Calculated properties

Task: estimate the r²SCAN result for Y3Cu2Ga7 (R-3m, no. 166).
Answer: per-atom electron population of the occupied Ga(4p) states 2.3 and centre of gravity of the occupied Ga 4p states with respect to the Fermi energy -3.63 eV

Task: estimate the r2SCAN+rVV10 result for Ba8AuBi5 (I-4, no. 82).
Answer: per-atom electron population of the occupied Ba(5p) states 6.0, DOS-weighted average of E − E_VBM over occupied Ba 5p states -13.60 eV, per-atom electron population of the occupied Au(5d) states 9.9, DOS-weighted average of E − E_VBM over occupied Au 5d states -3.99 eV, per-atom electron population of the occupied Bi(6s) states 1.8 and DOS-weighted average of E − E_VBM over occupied Bi 6s states -9.39 eV

Q: What does r²SCAN give for BiSc4N2S (P-6m2)?
A: The per-atom electron population of the occupied Bi(6s) states is 1.7, the centre of gravity of the occupied Bi 6s states with respect to the Fermi energy is -11.87 eV, the per-atom electron population of the occupied Bi(6p) states is 3.5, the centre of gravity of the occupied Bi 6p states with respect to the Fermi energy is -3.62 eV, the per-atom electron population of the occupied Sc(3d) states is 1.7 and the centre of gravity of the occupied Sc 3d states with respect to the Fermi energy is -3.02 eV.

Q: What does r2SCAN+U give for Fe2O(BO3) (Pmc21, no. 26)?
A: The per-atom electron population of the occupied Fe(3d) states is 5.9, the DOS-weighted average of E − E_VBM over occupied Fe 3d states is -5.32 eV, the per-atom electron population of the occupied B(2p) states is 1.0, the DOS-weighted average of E − E_VBM over occupied B 2p states is -6.65 eV, the per-atom electron population of the occupied O(2p) states is 5.1 and the DOS-weighted average of E − E_VBM over occupied O 2p states is -4.89 eV.

Q: What does r²SCAN give for Sc3NiZn2 (P4/mmm, no. 123)?
A: The per-atom electron population of the occupied Sc(3d) states is 2.1, the centre of gravity of the occupied Sc 3d states with respect to the Fermi energy is -1.76 eV, the per-atom electron population of the occupied Ni(3d) states is 8.9, the centre of gravity of the occupied Ni 3d states with respect to the Fermi energy is -2.09 eV, the per-atom electron population of the occupied Zn(3d) states is 9.9 and the centre of gravity of the occupied Zn 3d states with respect to the Fermi energy is -7.25 eV.

Q: What does r2SCAN+rVV10 give for Ca3SnTe4 (P4/mmm, no. 123)?
A: The per-atom electron population of the occupied Sn(5s) states is 1.9, the DOS-weighted average of E − E_VBM over occupied Sn 5s states is -6.16 eV, the per-atom electron population of the occupied Sn(5p) states is 1.9, the per-atom electron population of the occupied Te(5s) states is 1.8, the DOS-weighted average of E − E_VBM over occupied Te 5s states is -11.10 eV and the per-atom electron population of the occupied Te(5p) states is 5.1.

Q: What does r²SCAN give for Ti5In4Al (P4/mmm, no. 123)?
A: The per-atom electron population of the occupied Al(3p) states is 2.4 and the centre of gravity of the occupied Al 3p states with respect to the Fermi energy is -2.87 eV.

Q: What does r²SCAN give for Sr2AgGe2 (C2/m, no. 12)?
A: The per-atom electron population of the occupied Ag(4d) states is 9.8, the centre of gravity of the occupied Ag 4d states with respect to the Fermi energy is -5.01 eV, the per-atom electron population of the occupied Ge(4s) states is 1.6, the centre of gravity of the occupied Ge 4s states with respect to the Fermi energy is -8.12 eV, the per-atom electron population of the occupied Ge(4p) states is 3.6 and the centre of gravity of the occupied Ge 4p states with respect to the Fermi energy is -1.85 eV.

Q: What does r2SCAN+rVV10 give for CsScGeCl6 (P312, no. 149)?
A: The per-atom electron population of the occupied Cs(5p) states is 6.0, the DOS-weighted average of E − E_VBM over occupied Cs 5p states is -6.89 eV, the per-atom electron population of the occupied Sc(3d) states is 1.5, the per-atom electron population of the occupied Ge(4s) states is 2.0, the DOS-weighted average of E − E_VBM over occupied Ge 4s states is -5.30 eV and the per-atom electron population of the occupied Ge(4p) states is 1.5.

Q: What does r²SCAN give for PrRuSn (Pnma, no. 62)?
A: The per-atom electron population of the occupied Sn(5p) states is 2.6 and the centre of gravity of the occupied Sn 5p states with respect to the Fermi energy is -2.69 eV.

Q: What does r²SCAN give for Ti3RuRh2 (P4/mmm)?
A: The per-atom electron population of the occupied Ti(3d) states is 2.7, the centre of gravity of the occupied Ti 3d states with respect to the Fermi energy is -2.97 eV, the per-atom electron population of the occupied Ru(4d) states is 7.4, the centre of gravity of the occupied Ru 4d states with respect to the Fermi energy is -3.37 eV, the per-atom electron population of the occupied Rh(4d) states is 8.3 and the centre of gravity of the occupied Rh 4d states with respect to the Fermi energy is -3.71 eV.

Q: What does r²SCAN give for Ni6ZnAl5 (Cmmm, no. 65)?
A: The per-atom electron population of the occupied Ni(3d) states is 9.0, the centre of gravity of the occupied Ni 3d states with respect to the Fermi energy is -2.30 eV, the per-atom electron population of the occupied Zn(3d) states is 9.9, the centre of gravity of the occupied Zn 3d states with respect to the Fermi energy is -7.62 eV, the per-atom electron population of the occupied Al(3p) states is 2.5 and the centre of gravity of the occupied Al 3p states with respect to the Fermi energy is -4.51 eV.

Task: estimate the r²SCAN result for CoPdSn4 (R-3m, no. 166).
Answer: per-atom electron population of the occupied Sn(5p) states 2.6 and centre of gravity of the occupied Sn 5p states with respect to the Fermi energy -3.73 eV

Task: estimate the r²SCAN result for Ba4Ru3TaO12 (R-3m, no. 166).
Answer: per-atom electron population of the occupied O(2p) states 5.0 and DOS-weighted average of E − E_VBM over occupied O 2p states -4.22 eV

Q: What does r2SCAN+rVV10 give for C10H8ClCuN2S (P-1)?
A: The per-atom electron population of the occupied N(2p) states is 2.9, the DOS-weighted average of E − E_VBM over occupied N 2p states is -6.40 eV, the per-atom electron population of the occupied H(1s) states is 0.6, the DOS-weighted average of E − E_VBM over occupied H 1s states is -7.22 eV, the per-atom electron population of the occupied Cu(3d) states is 9.7 and the DOS-weighted average of E − E_VBM over occupied Cu 3d states is -0.88 eV.

Q: What does r²SCAN give for LaBi3O4Cl4 (Amm2, no. 38)?
A: The per-atom electron population of the occupied Bi(6p) states is 1.3, the DOS-weighted average of E − E_VBM over occupied Bi 6p states is -3.12 eV, the per-atom electron population of the occupied O(2p) states is 4.9, the DOS-weighted average of E − E_VBM over occupied O 2p states is -2.15 eV, the per-atom electron population of the occupied Cl(3p) states is 5.5 and the DOS-weighted average of E − E_VBM over occupied Cl 3p states is -1.49 eV.

Q: What does r2SCAN+rVV10 give for La4P3Cl (Cmmm)?
A: The per-atom electron population of the occupied Cl(3p) states is 5.3 and the centre of gravity of the occupied Cl 3p states with respect to the Fermi energy is -6.85 eV.

Task: estimate the r2SCAN+rVV10 result for C7H5IO (P21/c, no. 14).
Answer: per-atom electron population of the occupied I(5p) states 4.9 and DOS-weighted average of E − E_VBM over occupied I 5p states -1.31 eV

Q: What does r²SCAN give for Sc2HfCo (Cmcm, no. 63)?
A: The per-atom electron population of the occupied Sc(3d) states is 1.8, the centre of gravity of the occupied Sc 3d states with respect to the Fermi energy is -1.40 eV, the per-atom electron population of the occupied Hf(5d) states is 3.2, the centre of gravity of the occupied Hf 5d states with respect to the Fermi energy is -1.57 eV, the per-atom electron population of the occupied Co(3d) states is 7.9 and the centre of gravity of the occupied Co 3d states with respect to the Fermi energy is -1.93 eV.

Q: What does r²SCAN give for Na2La2Ti3O10 (I4/mmm, no. 139)?
A: The per-atom electron population of the occupied O(2p) states is 4.9 and the DOS-weighted average of E − E_VBM over occupied O 2p states is -1.98 eV.

Q: What does r²SCAN give for K4MgU3O12 (Im-3m)?
A: The per-atom electron population of the occupied K(3p) states is 6.0, the DOS-weighted average of E − E_VBM over occupied K 3p states is -11.55 eV, the per-atom electron population of the occupied U(6d) states is 1.8, the DOS-weighted average of E − E_VBM over occupied U 6d states is -2.93 eV, the per-atom electron population of the occupied U(5f) states is 2.5 and the DOS-weighted average of E − E_VBM over occupied U 5f states is -1.65 eV.

Task: estimate the r²SCAN result for La2NiPdAs2 (P-6m2).
Answer: per-atom electron population of the occupied La(5d) states 2.0, centre of gravity of the occupied La 5d states with respect to the Fermi energy -2.99 eV, per-atom electron population of the occupied La(4f) states 0.2, centre of gravity of the occupied La 4f states with respect to the Fermi energy -2.06 eV, per-atom electron population of the occupied Ni(3d) states 8.9 and centre of gravity of the occupied Ni 3d states with respect to the Fermi energy -1.74 eV

Task: estimate the r²SCAN result for barite-type rubidium perchlorate.
Answer: per-atom electron population of the occupied Rb(4p) states 6.0, DOS-weighted average of E − E_VBM over occupied Rb 4p states -7.69 eV, per-atom electron population of the occupied Cl(3p) states 1.4, DOS-weighted average of E − E_VBM over occupied Cl 3p states -6.91 eV, per-atom electron population of the occupied O(2p) states 4.7 and DOS-weighted average of E − E_VBM over occupied O 2p states -2.48 eV

Task: estimate the r²SCAN result for Au8In2Ga (Immm).
Answer: per-atom electron population of the occupied Ga(4s) states 1.3, centre of gravity of the occupied Ga 4s states with respect to the Fermi energy -7.52 eV, per-atom electron population of the occupied Ga(4p) states 2.6 and centre of gravity of the occupied Ga 4p states with respect to the Fermi energy -4.32 eV

Q: What does r2SCAN+rVV10 give for C12H24Cl4CuN6O8S2 (P-1, no. 2)?
A: The per-atom electron population of the occupied N(2p) states is 4.2, the DOS-weighted average of E − E_VBM over occupied N 2p states is -6.17 eV, the per-atom electron population of the occupied H(1s) states is 0.5, the DOS-weighted average of E − E_VBM over occupied H 1s states is -7.54 eV, the per-atom electron population of the occupied Cu(3d) states is 9.3 and the DOS-weighted average of E − E_VBM over occupied Cu 3d states is -2.24 eV.

Task: estimate the r2SCAN+U result for La2MnRhO6 (C2/m).
Answer: per-atom electron population of the occupied Rh(4d) states 7.3, DOS-weighted average of E − E_VBM over occupied Rh 4d states -2.53 eV, per-atom electron population of the occupied O(2p) states 4.9 and DOS-weighted average of E − E_VBM over occupied O 2p states -3.73 eV

Task: estimate the r²SCAN result for ScZrAgIn (F-43m, no. 216).
Answer: per-atom electron population of the occupied Sc(3d) states 1.8, centre of gravity of the occupied Sc 3d states with respect to the Fermi energy -1.64 eV, per-atom electron population of the occupied Zr(4d) states 3.1, centre of gravity of the occupied Zr 4d states with respect to the Fermi energy -1.81 eV, per-atom electron population of the occupied Ag(4d) states 9.7 and centre of gravity of the occupied Ag 4d states with respect to the Fermi energy -5.26 eV

Q: What does r2SCAN+rVV10 give for K4AuICl2 (P2/m, no. 10)?
A: The per-atom electron population of the occupied K(3p) states is 6.0, the DOS-weighted average of E − E_VBM over occupied K 3p states is -12.72 eV, the per-atom electron population of the occupied Au(5d) states is 9.9, the DOS-weighted average of E − E_VBM over occupied Au 5d states is -1.14 eV, the per-atom electron population of the occupied I(5p) states is 5.7 and the DOS-weighted average of E − E_VBM over occupied I 5p states is -1.23 eV.

Task: estimate the r2SCAN+rVV10 result for BaSrPtGe (R3m, no. 160).
Answer: per-atom electron population of the occupied Ge(4p) states 3.6 and centre of gravity of the occupied Ge 4p states with respect to the Fermi energy -2.53 eV

Q: What does r2SCAN+rVV10 give for Ba2InAlSe5 (Cmc21, no. 36)?
A: The per-atom electron population of the occupied Ba(5p) states is 6.0, the DOS-weighted average of E − E_VBM over occupied Ba 5p states is -12.09 eV, the per-atom electron population of the occupied In(5s) states is 1.0, the DOS-weighted average of E − E_VBM over occupied In 5s states is -5.40 eV, the per-atom electron population of the occupied In(5p) states is 1.6 and the per-atom electron population of the occupied Al(3p) states is 1.7.

Q: What does r²SCAN give for Hf3Mn2In3 (P-62m, no. 189)?
A: The per-atom electron population of the occupied In(5p) states is 2.3 and the centre of gravity of the occupied In 5p states with respect to the Fermi energy is -3.07 eV.

Q: What does r²SCAN give for AgHgRhCl6 (P-31c, no. 163)?
A: The per-atom electron population of the occupied Ag(4d) states is 9.9, the DOS-weighted average of E − E_VBM over occupied Ag 4d states is -1.99 eV, the per-atom electron population of the occupied Hg(5d) states is 10, the DOS-weighted average of E − E_VBM over occupied Hg 5d states is -5.79 eV, the per-atom electron population of the occupied Rh(4d) states is 7.6 and the DOS-weighted average of E − E_VBM over occupied Rh 4d states is -2.21 eV.